Computed values

According to r2SCAN+U, K3UF7 [I4_1/a, tetragonal] has a nearest neighbours (U–F) of 2.17 Å and a nearest neighbours (K–F) of 2.59 Å.
According to r2SCAN, Sc3Ni [Pnma, orthorhombic] has a volume of 20.5 Å³ per atom.
According to r2SCAN+rVV10, Co substituting for Al in Cu3AlTe4 [P-43m] (1 in 4) has a density of states within about 0.4 eV of the Fermi level of 0.452 states/eV per atom.
According to r2SCAN+rVV10, Ba3TiS5 [I4/mcm] has a rms displacement along one axis at 0 K (Ba) of 0.041 Å, a rms displacement along one axis at 0 K (Ti) of 0.042 Å and a rms displacement along one axis at 0 K (S) of 0.060 Å.
According to r2SCAN, lead pyrovanadate [P2_1/c, monoclinic] has an elastic constant (C46) of 5.0 GPa.
At the r2SCAN+rVV10 with HSE06 band edges level, I4/mmm Rb2HgO2(101) on Cmc21 K2Se3(110) shows a valence offset (film less substrate) of -0.42 eV and a conduction offset (film less substrate) of 1.49 eV.
According to r2SCAN, Ca2Ag2F7 [C2/m, monoclinic] has a mean electron mass of 15.00 electron masses.
At the r2SCAN with HSE06's shift level, amorphous Se87Sn13 (remark: a learned potential made the glass; this method failed a lab check: Tauc gap, between like materials) shows a calculated Tauc gap of 1.422 eV.